- MgGa2Se2S2 (space group R-3m), gallium-site vacancy: r²SCAN+rVV10 with HSE06 band edges (remark: further charges may be stable) transition level above valence band (+2/+1) 0.04 eV, transition level below conduction band (+2/+1) 2.34 eV, transition level above valence band (+1/-1) 1.05 eV, transition level below conduction band (+1/-1) 1.32 eV, transition level above valence band (-1/-3) 1.87 eV, transition level below conduction band (-1/-3) 0.51 eV
- La4Si2O7Se3 (space group I41/amd), selenium-on-oxygen antisite defect, site 8e at 0 0.25 0.14: hybrid DFT (HSE06) transition level above valence band (0/-2) 3.18 eV, transition level below conduction band (0/-2) 0.15 eV
- 2H-tungsten disulfide (space group P63/mmc), bismuth-for-sulfur substitution: r²SCAN+rVV10 with HSE06 band edges transition level above valence band (0/-1) 0.30 eV
- c-boron nitride, boron-site vacancy adjacent to a beryllium-for-boron substitution: hybrid DFT (HSE06) (remark: Be_B–v_B(-3) may not be converged; Be_B–v_B can rearrange into a lower defect) transition level above valence band (-2/-3) 3.37 eV, transition level below conduction band (-2/-3) 2.43 eV
- Cd2ZnS3 (space group Imm2), zinc-site vacancy: r²SCAN with HSE06 band edges (remark: further charges may be stable) transition level above valence band (-1/-2) 1.18 eV, transition level below conduction band (-1/-2) 1.19 eV
- Zn4TeSe3 (space group P-43m), F on Te's site: r²SCAN+rVV10 with HSE06 band edges transition level above valence band (+1/-1) 1.61 eV, transition level below conduction band (+1/-1) 0.52 eV
- Mg2HgTe3 (space group Cc), hydrogen at an interstitial site: r²SCAN+rVV10 with HSE06 band edges transition level above valence band (+1/-1) 1.17 eV, transition level below conduction band (+1/-1) 0.90 eV
- a-O0.6667Ti0.3333, phosphorus-for-titanium substitution, mean over sites: DFT (r2SCAN) (remark: the same calculation in HSE06 failed its lab check; a learned potential made the glass) transition level above valence band (+1/0) 2.79 eV, transition level above valence band (0/-1) 2.96 eV, transition level above valence band (+1/-1) 2.87 eV